First-principles data

Na2PdNiO4 in P2/m, spins 120° spiral
functional: DFT-PBEsol
computed VBM–CBM gap: 0.00 eV

Cu3In3SiSe8 in P-4, (102) face, Se termination above Cu and CuSiSe, from the bulk band edges
functional: r²SCAN+rVV10
CBM depth below vacuum: 4.74 eV

Cu2Au2Zn7 in C2/m
functional: DFT (r2SCAN)
G: 47.3 GPa
E: 125 GPa
Poisson ratio: 0.32
density: 10.2 g/cm^3
bulk modulus of elasticity: 117 GPa
universal anisotropy index A^U: 0.16

ZnTe–CdSe heterointerface on ZnTe(001)
functional: HSE06+SOC
conduction band offset ΔEc (positive if lower in ZnTe): -1.377 eV
valence band offset ΔEv (positive if lower in CdSe): 0.770 eV
computed Eg(ZnTe): 1.989 eV
computed Eg(CdSe): 1.381 eV
observed: the interface of CdSe with ZnTe (zincblende): valence band offset = 0.64 eV (ZnTe's edge is the higher); the interface of ZnTe with CdSe (zincblende): conduction band offset = 1.22 eV (in size, film, type II alignment, x-ray photoelectron spectroscopy)

Ca2MgIr4Ga3 in P-4m2
functional: DFT (r2SCAN)
ε2 at 0.5 eV excluding the intraband (Drude) term: 70
ε2 at 0.75 eV excluding the intraband (Drude) term: 50
ε2 at 1 eV excluding the intraband (Drude) term: 35
ε2 at 1.25 eV excluding the intraband (Drude) term: 27
ε2 at 1.5 eV excluding the intraband (Drude) term: 24
ε2 at 2 eV excluding the intraband (Drude) term: 20

ZnGa2S4 in P-42m, Ga_Zn, defect formation energy minimized over growth conditions
functional: r²SCAN with HSE06 band edges
remark: further charges may be stable
formation energy (EF = Eg/2): -0.25 eV

FrAgCu2S2 in C2/c, P-1 ordering
functional: mBEEF
harmonic mean of the directional hole effective masses: 0.779 m_0

Cd3PbSe4 in R3m
functional: mBEEF
volume per atom: 31.7 A^3/atom

SrLaAsS in R3m
functional: r²SCAN+rVV10
me*: 0.37 m_0

CsSrNpCl6 in P-31c
functional: r²SCAN+U
E_form: -2.51 eV atom⁻¹

LaZnInTe3 in Cmcm
functional: r²SCAN+rVV10
stiffness matrix element C11: 57.5 GPa
stiffness matrix element C12: 20.4 GPa
stiffness matrix element C13: 9.6 GPa
stiffness matrix element C22: 31.4 GPa
stiffness matrix element C23: 12.0 GPa
stiffness matrix element C33: 57.3 GPa

Im-3m Fe(100) on Pnma LaYO3(100)
functional: r²SCAN+rVV10
remark: this method failed a lab check: work of separation
ideal work of separation (W_sep): 1.50 J/m²

Cu2InAlSe4 in I-42m
functional: DFT (r2SCAN)
electron Fröhlich coupling constant: 0.176
Eb (electron polaron): 5.0 meV
polaron effective mass m*p (electron): 0.096 m_0
hole Fröhlich parameter αh: 0.451
hole-polaron binding energy Eb: 13 meV

FrAgCu2Se2 in C2/m, (010)-plane biaxial strain: +2%, cell clamped out of plane
functional: DFT (r2SCAN)
softest optical mode frequency at q = 0 (negative if unstable): 36.84 cm-1
average high-frequency dielectric constant: 4.558
orientationally averaged refractive index in the long-wavelength limit: 2.135

SrCuAs in P63/mmc
functional: DFT (r2SCAN)
(s11 + s12) at T = 0 K: 6.18 1/TPa
0 K compliance matrix element S13: -2.08 1/TPa
0 K compliance matrix element S33: 12.3 1/TPa

FeAl in P4/mmm, (101) face
functional: DFT (r2SCAN)
surface formation energy: 1.65 J/m²

Mg3Ni2AuIn3 in P-62m
functional: DFT (r2SCAN)
ħω_p: 4.72 eV
Fermi-surface rms average of vF: 7.56 ×10⁵ m/s
ρλ: 18.1 ×10⁻¹⁶ Ω m²
minimum plasma frequency: 4.42 eV
maximum Drude plasma frequency: 4.86 eV
ρλ product along the best axis: 18.0 ×10⁻¹⁶ Ω m²

Rh2PdGa2 in P4/mbm
functional: DFT (r2SCAN)
bare Drude plasma energy: 4.70 eV
lowest principal unscreened plasma frequency: 4.36 eV
lowest plasmon energy ħω_pl: 13.32 eV
−ε′/ε″ (633 nm): 0.50
fraction of incident sunlight absorbed by an opaque specimen: 35 %
luminous transmittance of a 10 nm thick film: 29 %

SrCu2O2 in I41/amd, +2% axial strain along [001] at fixed cross-section
functional: DFT-PBEsol
computed VBM–CBM gap: 1.75 eV
observed: unstrained SrCu2O2 (I41/amd): band gap = 3.3 eV (298 K)

Li3VO4·8H2O in Pc
functional: r²SCAN+rVV10
energy above hull (E_hull): 2 meV per atom
cohesion energy: 3.98 eV atom⁻¹
density: 1.68 g/cm^3

SrGd11Cu3ThO24 in P1
functional: hybrid DFT (HSE06)
E_form: -2.93 eV atom⁻¹

In2Ga3AlAs6 in C222, -1.5% biaxial strain in the (001) plane
functional: DFT (r2SCAN)
volume per atom: 24.2 A^3/atom

NiAs2O4 in P42/mbc
functional: r²SCAN+U
pressure derivative of the band gap: 5.0 meV/GPa
computed bandgap volume deformation potential αV: -0.36 eV
computed dE_g^dir/d ln V: 1.75 eV
normalized volume derivative of the magnetic moment, (V/M)(dM/dV): -0.02
bulk modulus of elasticity: 71.9 GPa

ScHfCo in C2/m
functional: DFT (r2SCAN)
K0: 95 GPa

VZn2Al8 in C2/m
functional: DFT (r2SCAN)
computed VBM–CBM gap: 0.00 eV

CePd2Al8 in C2/m
functional: DFT (r2SCAN)
mean Bader charge on cerium atoms: 1.26 e
mean Bader charge on palladium atoms: -3.41 e
mean Bader charge on aluminum atoms: 0.69 e

CaY2MgAu4 in R-3m
functional: DFT (r2SCAN)
K0: 82 GPa

P21/m HfS3(001) on P42/mnm MgF2(110)
functional: r²SCAN+rVV10
ideal work of separation (W_sep): 0.21 J/m²
minimum atom–atom distance between film and substrate: 2.91 Å
interface dipole (ID): -0.01 eV

Ba2CoRhO6 in I4/mmm
functional: r²SCAN+U
computed band gap of the insulating spin channel: 1.70 eV

CF2OS in P21/c, -0.75% biaxial strain in the (010) plane
functional: HSE06+D3
unit-cell parameter a: 5.764 Å
lattice parameter b: 9.394 Å
c-axis lattice parameter: 6.645 Å
density: 2.010 g/cm^3
mean nearest-neighbour distance: 1.381 Å
minimum distance from C to its nearest neighbors: 1.188 Å

InGaAs2(001) [zincblende (100)]/cubic CdSe(100) interface, fit 4
functional: hybrid DFT (HSE06)
remark: not checked against measurements
valence band offset ΔEv (positive if lower in CdSe): 0.63 eV
conduction band offset ΔEc (positive if lower in CdSe): -0.17 eV

Pb3ZrTi2O9 in Cm
functional: DFT (r2SCAN)
stiffness matrix element C11: 118 GPa
stiffness matrix element C12: 66.2 GPa
stiffness matrix element C13: 64.5 GPa
stiffness matrix element C22: 250 GPa
stiffness matrix element C23: 78.1 GPa
stiffness matrix element C33: 232 GPa